Simulation summary

r2SCAN meta-GGA gives AmSn(PO$_{4}$)$_{2}$ (C2/m) a heat of formation of -2.46 eV atom⁻¹.